First-principles data

DFT (r2SCAN) predicts that La8Ag2In in C2/m has an unscreened free-electron (Drude) plasma energy of 2.52 eV, a smallest principal value of unscreened ħω_p of 2.17 eV, an energy of the lowest plasmon mode of 10.26 eV, a plasmonic quality factor −ε$_{1}$/ε$_{2}$ at 633 nm of 0.53, a solar absorptance α$_{s}$ (opaque) of 33 % and a visible light transmittance of a 10 nm film of 23 %.
DFT-PBEsol predicts that Ni$_{3}$InN in Pm-3m, No. 221 has a lowest optical-branch frequency at the BZ center (negative for an imaginary mode) of 117.8 cm⁻¹.
DFT (r2SCAN) gives Sr2HfIrO6 in C2/m (remark: has imaginary modes; may be too low, without LO-TO splitting) a high-frequency edge of the phonon DOS of 831 cm⁻¹.
hybrid DFT (HSE06) gives Cu$_{8}$TeS$_{4}$ in Cm, No. 8 a calculated band gap with SOC of 0.00 eV.